Calculated properties

r2SCAN+D3(BJ)-ATM run on monoclinic BaSrMg2Zn4Ge4 in C2/m, monoclinic (remark: doubtful: it includes the strain energy of another functional's geometry) finished: E_mix (ref. SrMgZn2Ge2 and BaMgZn2Ge2, both P-3m1) = 4.727 meV per atom